Calculated properties

r2SCAN run on Ti6FeCo in I4/mmm finished: mean Bader charge (Ti) = 0.51 e, mean Bader charge (Fe) = -1.52 e, mean Bader charge (Co) = -1.53 e
r2SCAN run on Zr2Pt9Au in P4/mmm finished: mean Bader charge (Zr) = 1.96 e, mean Bader charge (Pt) = -0.43 e, mean Bader charge (Au) = 0.00 e
r2SCAN run on tetragonal Y₂Pd₄P₃ in #119 finished: mean Bader charge (Y) = 1.83 e, mean Bader charge (Pd) = -0.44 e, mean Bader charge (P) = -0.63 e
r2SCAN+U run on Cs2NaFeF6 in Fm-3m finished: mean Bader charge (Cs) = 0.92 e, mean Bader charge (Na) = 0.92 e, mean Bader charge (Fe) = 2.12 e, mean Bader charge (F) = -0.81 e
r2SCAN run on KNa2ZnF5 in Immm finished: mean Bader charge (K) = 0.90 e, mean Bader charge (Na) = 0.90 e, mean Bader charge (Zn) = 1.49 e, mean Bader charge (F) = -0.84 e
r2SCAN+rVV10 run on monoclinic C₅H₆O₆U in #14 finished: mean Bader charge (U) = 3.10 e, mean Bader charge (H) = 0.06 e, mean Bader charge (C) = 0.67 e, mean Bader charge (O) = -1.13 e
r2SCAN run on orthorhombic PdCu₂Ag in #65 finished: mean Bader charge (Pd) = -0.33 e, mean Bader charge (Cu) = 0.19 e, mean Bader charge (Ag) = -0.04 e
r2SCAN run on hexagonal Y₃Rh₉Si₂Sb₃ in #189 finished: mean Bader charge (Y) = 1.75 e, mean Bader charge (Rh) = -0.80 e, mean Bader charge (Si) = 0.55 e, mean Bader charge (Sb) = 0.28 e
r2SCAN run on tetragonal Sc₄RhAg₃ in #123 finished: mean Bader charge (Sc) = 1.55 e, mean Bader charge (Rh) = -1.83 e, mean Bader charge (Ag) = -1.46 e
r2SCAN+U run on trigonal KNaMoF₆ in #163 finished: mean Bader charge (K) = 0.92 e, mean Bader charge (Na) = 0.91 e, mean Bader charge (Mo) = 2.62 e, mean Bader charge (F) = -0.74 e
r2SCAN run on SrFeGaP in P4/nmm finished: mean Bader charge (Sr) = 1.36 e, mean Bader charge (Fe) = 0.46 e, mean Bader charge (Ga) = -0.48 e, mean Bader charge (P) = -1.34 e
r2SCAN+rVV10 run on rhombohedral Sc₃In₃ZrSe₈ in #166 finished: mean Bader charge (Sc) = 1.78 e, mean Bader charge (In) = 0.69 e, mean Bader charge (Zr) = 2.03 e, mean Bader charge (Se) = -1.18 e